formula  space group  functional  remark  net magnetic moment [μB per formula unit]
Fr4SrCdPo4  I222  r2SCAN+rVV10  -  0.00
gadolinium yttrium scandium oxide GdY2ScO6  P-1  DFT-PBE  -  0.00
barium iridium oxide Ba3IrO5  P4bm  r2SCAN+rVV10  the magnetic order is undecided  3.00
bismuth tantalum niobium oxide Bi4Ta6Nb12O13  P4mm  DFT-r2SCAN  -  0.46
titanium nickel boride Ti2NiB2  Cmcm  DFT-PBE  -  0.00
silver plutonium chloride AgPuCl6  R-3  r2SCAN+U  -  0.00
ScFe  Pm-3m  MS0  -  0.00
W-In compound W3In  Fm-3m  DFT-r2SCAN  -  0.00
Sc11Ga10  I4/mmm  DFT-r2SCAN  -  0.00
MnTe  F-43m  DFT-PBEsol  other calculations of this phase find no net moment  4.87
Ba3Dy4O9  P3  DFT-r2SCAN  4f moments left out  0.00
lithium manganese telluride Li2Mn2Te3  P-3m1  r2SCAN+rVV10  -  0.00